## dysprosium oxide (Dy$_{2}$O$_{3}$) (No. 166)
r2SCAN results
volume of the conventional unit cell (hexagonal axes, 150 atoms): 2020 Å³